Simulation summary

With AMSET (on r2SCAN's bands), we obtain for GeRb2S3 (space group No. 12) an electron mobility (μ_e) in the PD of 3.7 cm2/V·s and a hole mobility in the photodiode of 0.9 cm2/V·s.

With AMSET (on r2SCAN's bands), we obtain for ordered MgSe0.8S0.2 (space group No. 36) (wavelength: 355, thickness: 2000, diameter: 80, bias: 5, gap: HSE06, bands: semilocal) an electron mobility (μ_e) in the PD of 166.4 cm2/V·s and a hole mobility in the photodiode of 9.2 cm2/V·s.

Calculations on Na2O2Zn (space group No. 14) with AMSET (on r2SCAN's bands) yield an electron mobility (μ_e) in the PD of 74.7 cm2/V·s and a hole mobility in the photodiode of 2.6 cm2/V·s.